DFT results

BeZnGe$_2$N$_4$ (I$\bar{4}$), Gd dopant on a Zn site
functional: HSE06
remark: 4f levels left out
charge-state transition level (+1/0) referenced to the VBM: 3.79 eV
charge-state transition level (+1/0) under the CBM: 0.04 eV